r2SCAN+U gives KSr2PuO6 (space group P21/c) a Sr quadrupolar coupling constant C$_Q$ (absolute value) of 50.9 MHz and a highest pure quadrupole resonance frequency of strontium of 8.02 MHz.
a thermal average over PBEsol's bands (fitted to HSE06's) gives CuMg2AlSe4 (space group I-4) (carriers: electrons) a m*$_{cond}$ (electrons, HSE06 bands) of 0.197 m_0.
r2SCAN predicts that Cu2CdSnTe4 (space group Ama2) has a formation energy from the elements of -0.26 eV per atom.
r2SCAN predicts that a randomly mixed alloy of SrScTbS$_4$ (space group Pnma) has an average scandium–sulfur nearest-neighbour (NN) separation of 2.62 Å and an average terbium–sulfur nearest-neighbour (NN) separation of 2.74 Å.
r2SCAN gives MgS$_2$ (space group Pa-3) a mean atoms-in-molecules (AIM) charge on Mg of 1.69 e and a mean atoms-in-molecules (AIM) charge on S of -0.85 e.
r2SCAN predicts that Na substituting for Zr in Zr2V3Cr (space group R-3m) (1 in 8) has a density of electronic states g(E) within roughly 0.4 eV on either side of the Fermi level of 1.318 states/eV per atom.
r2SCAN predicts that BaNbO2N (space group P4mm) has a dimensionless Fröhlich coupling strength for electrons of 1.90, an electron polaron binding energy of 130 meV, a polaron effective mass m*$_p$ (electron) of 0.96 m_0 and a ⟨ħω_LO⟩ of 68 meV.
r2SCAN predicts that Er$_5$P$_4$S (space group I4/m) has a resistivity ρ at 300 K of 15.4 micro-ohm cm.
r2SCAN+rVV10 predicts that the MgO(100)/BAs(100) interface has a work of separation (WoS) of 1.10 J/m², a shortest distance across the interface of 1.53 Å and an interface dipole potential step ΔV of -2.70 eV.
r2SCAN predicts that PdRh$_2$Sb (space group P4/mmm) has a mean atoms-in-molecules (AIM) charge on Rh of -0.25 e, a mean atoms-in-molecules (AIM) charge on Pd of -0.21 e and a mean atoms-in-molecules (AIM) charge on Sb of 0.71 e.
HSE06 + spin-orbit coupling gives holes in ZrS$_2$O$_8$ (space group Pnma) (remark: The holes are so heavy that they may hop rather than move in bands, which the calculation assumes) a Seebeck coefficient S at T = 900 K and doping concentration 1e+18 cm⁻³ of 862 uV/K, a Seebeck coefficient S at T = 900 K and doping concentration 1e+19 cm⁻³ of 664 uV/K, a Seebeck coefficient S at T = 900 K and doping concentration 1e+20 cm⁻³ of 465 uV/K and a Seebeck coefficient S at T = 900 K and doping concentration 1e+21 cm⁻³ of 267 uV/K.
r2SCAN gives Zr$_5$Y (space group P-62m) a compression modulus of 83 GPa.